Computed values

| Crystal | Symmetry | Case | measured | Theory | Remark | Result |
|---|---|---|---|---|---|---|
| GaSnTe | R-3m | sheet, 1 layer | - | vdW-DF3-opt1 | - | cleavage energy E_cl 0.27 J/m^2 |
| CsRbCd2Sb2 | P-3m1 | - | - | r2SCAN+rVV10 | - | size of the Sb NMR quadrupolar coupling C_Q 241 MHz; max. NQR freq. (Sb) 72.3 MHz |
| perovskite SrSnO3 | Pnma | - | optical gap 3.88 eV (298 K, direct allowed, undoped sample, UV-visible absorption) | HSE06 hybrid DFT | - | calculated energy band gap 3.53 eV |
| CaLaNiPd | Amm2 | - | - | r2SCAN meta-GGA | - | principal component of the electric field gradient at the calcium site -0.55 ×10²¹ V/m²; η_Q(Ca) 0.15; size of the Ca NMR quadrupolar coupling C_Q 0.542 MHz; max. NQR freq. (Ca) 0.116 MHz; principal component of the electric field gradient at the lanthanum site -2.04 ×10²¹ V/m²; η_Q(La) 0.32 |
| (111)-oriented rock-salt LaTe surface | Fm-3m | a half layer of Te termination above La | - | r2SCAN+rVV10 | - | specific surface energy 1.07 J/m^2 |
| CaLaNi6Pd2B2 | P6/mmm | - | - | r2SCAN meta-GGA | - | product of resistivity and electron mean free path along the least favourable axis 21.4 ×10⁻¹⁶ Ω m² |
| Y2SbTe | P4/mmm | - | - | r2SCAN+rVV10 | - | modulus of rigidity 39.9 GPa; modulus of elasticity 100 GPa; Poisson's ratio (μ) 0.25; crystallographic density D_x 6.08 g/cm3; inverse volume compressibility 68.1 GPa; A^U 1.7 |
| Sr2CuFeO3S | P4/nmm | - | - | HSE06 hybrid DFT | - | calculated smallest direct gap 2.45 eV |
| NaH3PNO3 | P6_3 | silver at the sodium position (Ag_{Na}), site fraction 1/6 | - | LAK | doubtful: it includes the strain energy of another functional's geometry | substitution energy E_sub 3.25 eV |
| K2MnNp2Se6 | C2/m | - | - | r2SCAN+rVV10 | - | magnetic moment 0.00 μ_B/atom |
| Nb2GaC MAX phase | - | - | - | OFR2 | - | average volume per atom 14.3 Å³ per atom |
| (010)-oriented Pd8Au2Hg surface | C2/m | - | - | r2SCAN meta-GGA | - | specific surface energy 1.51 J/m^2 |
| Sr2CaO3 | P-3m1 | - | - | r2SCAN meta-GGA | - | average total dielectric constant (electronic + ionic) 16.2; mean polar phonon frequency 62 meV; average phonon energy 30 meV |
| (10-10)-oriented TbCrTeO6 surface | P-31c | Cr (out of CrTe) termination above a half layer of O, a half layer of O, Te (out of CrTe) and Tb2O4 | - | r2SCAN+U | - | specific surface energy 1.50 J/m^2 |
| Sr3CaY3Se8 | R-3m | - | - | r2SCAN+rVV10 | - | bulk modulus B_0 55 GPa |
| Sr2Ca4Bi3O2 | I4/mmm | - | - | r2SCAN+rVV10 | - | modulus of rigidity 21.6 GPa; modulus of elasticity 56.2 GPa; Poisson's ratio (μ) 0.30; crystallographic density D_x 5.53 g/cm3; inverse volume compressibility 47.0 GPa; A^U 2.7 |